First-principles data

Compound & Symmetry & Functional & Result \\
\hline
Y-Mo compound YMo$_{2}$ & Fd$\bar{3}$m, #227 & r²SCAN & unit cell volume 474.2 Å³; number of atoms in the cell 24 \\
Mo-Al compound Mo$_{5}$Al & Cmmm, #65 & r²SCAN & unit cell volume 185.2 Å³; number of atoms in the cell 12 \\
Na3Fe5O9 & C2/c & r2SCAN+rVV10 & unit cell volume (Z = 4) 837.8 Å³ \\
TiNbW2N4 & Amm2 & r2SCAN+SOC & unit cell volume 162.4 Å³; number of formula units Z 2; volume per atom 10.15 Å³ \\
TaC (tantalum carbide) & P6$_{3}$/mmc, #194 & PET-OMat-S (machine-learned potential) & unit cell volume (Z = 2) 52.79 Å³ \\
ZrNb5Au2 & P-4m2 & MACE-MPA-0 (machine-learned potential) & unit cell volume 145.8 Å³; number of atoms in the cell 8; volume per atom 18.22 Å³ \\
RbSbF$_{6}$ & P6$_{3}$mc, #186 & GGA-PBE & unit cell volume (Z = 2) 533.6 Å³ \\
BaSr2CaS4 & Cmmm & PBEsol+D3 & unit cell volume 422.7 Å³; number of atoms in the cell 16 \\
ceria (CeO2) & Fm-3m & rev-vdW-DF2 & unit cell volume 163.1 Å³; number of atoms in the cell 12 \\
EuH$_{2}$ (europium hydride) & Pnma, #62 & r²SCAN & unit cell volume 160.3 Å³; number of atoms in the cell 12 \\
AlSeBr & P21/c & r2SCAN+rVV10 & unit cell volume (12 atoms) 332.5 Å³ \\
α-WB & I4$_{1}$/amd, #141 & GGA-PBEsol & unit cell volume (16 atoms) 164.5 Å³ \\
Pt2TiSi & Cmcm & r²SCAN & unit cell volume 240.2 Å³; number of atoms in the cell 16 \\
Rb2LiGdI6 & Fm-3m & r2SCAN+rVV10 & unit cell volume (Z = 4) 1660 Å³ \\
ordered AlSb$_{0.5}$As$_{0.5}$ & I$\bar{4}$2d, #122 & r2SCAN+rVV10 & unit cell volume 412.2 Å³; number of atoms in the cell 16 \\
Zr-Cu-Hg compound ZrCu$_{2}$Hg & Fm$\bar{3}$m, #225 & SCAN & unit cell volume (Z = 4) 251.7 Å³ \\